DFT results

According to r²SCAN+rVV10, tetragonal ZrRhCu₂ [I4/mmm] has a total spin moment of 0.00 μB/formula unit.
At the r²SCAN+rVV10 level, hexagonal Ba₃Pt₄Sb₂ [P6̄2m] shows a net magnetic moment of 0.00 μB/formula unit.
According to DFT (r2SCAN), hexagonal K₂NaAs [P6₃/mmc] has a net magnetic moment of 0.00 μB/formula unit.
According to DFT (r2SCAN), trigonal Mg₅Zn₄O₉ [P3̄m1] has a total magnetization of 0.00 μB per formula unit.
At the r²SCAN+rVV10 level, Ir3OsP3Te3Se2 [R3] shows a net magnetic moment per f.u. of 0.00 Bohr magnetons.
At the DFT (PBEsol) level, hexagonal Sc₂Zr₃Sb₃ [P6₃/mcm] shows a net magnetic moment per f.u. of 0.00 Bohr magnetons.
At the r²SCAN+rVV10 level, cubic Cs₂LiEuBr₆ [Fm3̄m] shows a total magnetization of 0.00 μB per formula unit.
According to optB88-vdW, orthorhombic Ba₂GdInTe₅ [Cmc2₁] (remark: in its own antiferromagnetic order) has a net moment per formula unit of 0.00 μB.
According to DFT (r2SCAN), cubic Ni₂Sn₂O₇ [Fd3̄m] (remark: another spin order may be lower) has a magnetic moment of 2.00 μB per formula unit.
According to DFT (r2SCAN), rhombohedral KBaBiWO₆ [R3] has a total spin moment of 0.00 μB per formula unit.
At the DFT (r2SCAN) level, monoclinic MnZr₂S₄ [C2/m] shows a magnetic moment per formula unit of 0.00 μB.
At the DFT (r2SCAN) level, monoclinic SrAg₃(PO₄)₂ [C2/m] shows a net magnetic moment per f.u. of 0.00 Bohr magnetons.